formula & space group & system & functional & remark & result \\
\hline
triclinic C6H12N2O5S & P-1 & - & r2SCAN+rVV10 & - & bulk modulus divided by modulus of rigidity 2.58; P-wave velocity VP 4.35 km/s; transverse elastic wave velocity vt 2.20 km/s; average sound velocity 2.46 km/s; Debye temperature θD 363 K; minimum phonon thermal conductivity 1.2 W m-1 K-1 \\
orthorhombic PdCu2Zn2 intermetallic & Immm & - & r2SCAN & - & ρλ along the worst axis 9.80 ×10⁻¹⁶ Ω m² \\
monoclinic Ba2N2Te & C2/c & - & HSE06 & - & max abs(m) in N atomic spheres 0.26 Bohr magnetons \\
amorphous Ge46S54 & - & - & r2SCAN & a learned potential made the glass & static dielectric constant ε0 15.116 \\
tetragonal MgAu5Al intermetallic & P4/mmm & Cu substitutional on Au (CuAu) (12-fold site), site fraction 1/20 & PET-MAD-S 1.6 (machine-learned potential) & - & ΔE_sub 0.37 eV \\
an amorphous solid of 69.1% In2O3, 14.1% SnO2, 16.7% ZnO by moles & - & - & r2SCAN+rVV10 & a learned potential made the glass & material density 6.79 g/cc \\
monoclinic rubidium rhenium oxide Rb2ReO4 & C2/m & - & r2SCAN & - & minimum Re–O interatomic distance 1.78 Å; minimum Rb–O interatomic distance 2.82 Å \\
orthorhombic nickel vanadium oxide Ni3V2O8 & Cmce & - & Boltzmann equation in the hybrid HSE06 & without scattering by spins & HSE06 Boltzmann-transport lattice thermal conductivity anisotropy (highest/lowest direction) at room temperature 1.33; phonon thermal conductivity κph in the direction where it is lowest, from the Boltzmann equation with HSE06 at room temperature 8.73 W m-1 K-1; average lattice thermal conductivity at room temperature (HSE06) 10.02 W m-1 K-1 \\